Calculated properties

* cubic RaSr₃F₈ (Pm3̄m, no. 221): r²SCAN bulk over shear modulus 2.21, longitudinal sound speed 4.64 km/s, transverse sound speed 2.47 km/s, mean sound speed 2.75 km/s, Debye temperature 316 K, minimum lattice thermal conductivity 0.79 W/(m K)
* hexagonal Ba₃MgSb₂O₉ (P6₃/mmc, no. 194), K at the Ba position, site 4f at 1/3 2/3 0.09, in the growth that favours it most: r²SCAN with HSE06 band edges (remark: further charges may be stable) formation energy with Fermi level in mid gap -0.14 eV
* orthorhombic Mn₂Al (Cmcm, no. 63): r²SCAN with spin–orbit coupling spin magnetisation 0.11 T
* rhombohedral Ag₆SeF₁₂ (R3̄, no. 148): r²SCAN mean Bader charge (Ag) 0.97 e, mean Bader charge (Se) 2.33 e, mean Bader charge (F) -0.68 e
* P63/mmc BN(0001) on C2/c BiVO4(110): r²SCAN+rVV10 with HSE06 band edges valence offset (film less substrate) -0.120 eV, conduction offset (film less substrate) 2.26 eV
* RuRhGaGe (F-43m): PBEsol lowest optical phonon at the zone centre (negative if imaginary) 175.5 cm⁻¹, electron-phonon coupling constant λ 0.149, electrons' mean free path at 300 K 16.59 nm
* monoclinic BaSn(PO₄)₂ (C2/m, no. 12): r²SCAN electron effective mass 0.67 electron masses
* orthorhombic Ba₂MgBi₂ (Ibam, no. 72): r²SCAN with spin–orbit coupling valence spin splitting 0.00 meV, valence spin splitting coefficient α 0.00 eV Å, conduction spin splitting 0.00 meV, conduction spin splitting coefficient α 0.00 eV Å
* Cd5Mn3Se4Te4 (R3m): MACE-MPA-0 (machine-learned potential) (remark: not the ground state) bulk modulus 39 GPa
* RbCrUO6(NO3) (P21/c): r²SCAN mean Bader charge (Rb) 0.93 e, mean Bader charge (Cr) 2.21 e, mean Bader charge (U) 3.08 e, mean Bader charge (N) 0.90 e, mean Bader charge (O) -0.79 e
* cubic Y₃Se₃S (I4₁32, no. 214): r²SCAN volume 26.2 Å³ per atom
* alpha-TiAu: r²SCAN formation energy -0.47 eV per atom